Simulation summary

1. Gd₄Al₄O₁₁ [Pm, monoclinic], (100) surface, terminated by 2 O, with Gd₂Al₂ beneath, from the bulk band edges: HSE06 surface ionization energy 3.8 eV
2. RbEr₂Cu₃S₅ [Cmcm, orthorhombic], (010) surface, RbS₂-terminated, with 2 Cu beneath, from the bulk band edges: HSE06 (remark: 4f levels left out) surface ionization energy 4.9 eV
3. K₂Hg₂AsSb [P3m1, trigonal], (112̄0) surface, slab thickness = 7.0 Å: r2SCAN surface ionization energy 4.0 eV
4. tantalum(V) oxide (Ta₂O₅) [Pmma, orthorhombic], (102) surface, terminated by half a layer of TaO, with O beneath, from the bulk band edges: HSE06 surface ionization energy 6.9 eV
5. MgNi2O4 [I41/a], (110) surface, ending in O over Ni2O2, from the bulk band edges: r2SCAN surface ionization energy 6.2 eV
6. CaFe₃O(PO₄)₃ [P2₁/m, monoclinic], (001) surface, O-terminated, with 3 O beneath, from the bulk band edges: HSE06 surface ionization energy 9.3 eV
7. Mg₂Zn₃SSe₄ [R3m, rhombohedral], (112̄0) surface, slab thickness = 4.0 Å: PBEsol surface ionization energy 5.9 eV
8. Mg2CdZn2Se5 [I-4m2], (100) surface, 8.2 Å film: r2SCAN surface ionization energy 6.0 eV